compound & space group & system & method & result & lab value \\
\hline
K$_{3}$LiO$_{2}$Rb$_{2}$Te & No. 25 & - & DFT (r2SCAN) & lowest zone-center optical phonon frequency (negative if imaginary) 52.71 cm^-1 & - \\
AsCoO$_{6}$Sr & No. 149 & - & PET-OMat-S+D3(BJ) (machine-learned potential) & lowest zone-center optical phonon frequency (negative if imaginary) 126.1 cm^-1 & - \\
GaPtZr$_{4}$ & No. 97 & - & DFT-PBEsol & lowest zone-center optical phonon frequency (negative if imaginary) 72.00 cm^-1; phonon-limited basal-plane resistivity at 300 K 181.6 μΩ-cm; c-axis ρ$_{e}$-ph at 300 K 48.60 μΩ-cm; electron-phonon coupling constant λ 0.610; electron MFP at 300 K 2.068 nm & - \\
BaCuGe$_{2}$ & No. 166 & - & DFT-PBEsol & lowest zone-center optical phonon frequency (negative if imaginary) 96.05 cm^-1; phonon-limited basal-plane resistivity at 300 K 22.08 μΩ-cm; c-axis ρ$_{e}$-ph at 300 K 36.49 μΩ-cm; electron-phonon coupling constant λ 0.381; electron MFP at 300 K 8.432 nm & - \\
Al$_{6}$AuSi$_{2}$ & No. 189 & - & MACE-MPA-0 (machine-learned potential) & lowest zone-center optical phonon frequency (negative if imaginary) 43.28 cm^-1 & - \\
AlGa$_{3}$In$_{2}$P$_{6}$ & No. 25 & - & DFT (r2SCAN) & lowest zone-center optical phonon frequency (negative if imaginary) 60.10 cm^-1; Tr(κ$_{L}$)/3 at 300 K 31.84 W m-1 K-1; mean phonon thermal conductivity κ$_{ph}$ at 300 K, excluding phonon-isotope scattering 32.41 W m-1 K-1 & - \\
NiAs-type CrTe & - & - & DFT (r2SCAN) & lowest zone-center optical phonon frequency (negative if imaginary) 100.4 cm^-1 & - \\
NiPd$_{2}$Ta & No. 123 & -1.2% equibiaxial strain in (001) & DFT (r2SCAN) & lowest zone-center optical phonon frequency (negative if imaginary) 109.7 cm^-1 & - \\
Ba$_{2}$Hf$_{2}$O$_{7}$Sr & No. 139 & - & DFT (r2SCAN) & lowest zone-center optical phonon frequency (negative if imaginary) 38.96 cm^-1 & - \\
AgBiCa & No. 187 & - & PET-OMat-S (machine-learned potential) & lowest zone-center optical phonon frequency (negative if imaginary) -50.78 cm^-1 & - \\
GeNbTi & No. 139 & - & hybrid DFT (HSE06) & lowest zone-center optical phonon frequency (negative if imaginary) 107.5 cm^-1 & - \\
N$_{3}$Sc$_{2}$Ti & No. 71 & - & PET-OMAD-S (machine-learned potential) & lowest zone-center optical phonon frequency (negative if imaginary) 239.8 cm^-1 & - \\
CuInSe$_{2}$ & No. 156 & - & DFT-PBEsol & lowest zone-center optical phonon frequency (negative if imaginary) 31.72 cm^-1; Tr(κ$_{L}$)/3 at 300 K 4.761 W m-1 K-1; basal-plane (⊥ c) lattice thermal conductivity at T = 300 K 5.486 W m-1 K-1; mean phonon thermal conductivity κ$_{ph}$ at 300 K, excluding phonon-isotope scattering 4.795 W m-1 K-1 & CuInSe2 (I-42d): thermal conductivity 0.086 W/(cm K) (273 K); CuInSe2 (chalcopyrite, I-42d): thermal conductivity 3.7 W/(m K) (300 K) \\
BaCaBiF & P4/nmm & - & DFT (r2SCAN) & lowest zone-center optical phonon frequency (negative if imaginary) 40.62 cm^-1 & - \\
CrMoPt8 & P4/m & - & PET-OMat-S (machine-learned potential) & lowest zone-center optical phonon frequency (negative if imaginary) 80.96 cm^-1 & - \\
Co$_{2}$NiSn$_{2}$ & No. 156 & - & HSE03 & lowest zone-center optical phonon frequency (negative if imaginary) 81.46 cm^-1 & - \\